Simulation summary

HSE06 with spin-orbit coupling where it matters, averaged at 300 K, over all directions predicts that Ga2S3 (#166) has a HSE06 mean hole effective mass mh* of 0.76 mₑ.
HSE06 with spin-orbit coupling where it matters, averaged at 300 K, over all directions predicts that Ag2GeBr4 (#8) has a HSE06 mean hole effective mass mh* of 0.31 mₑ.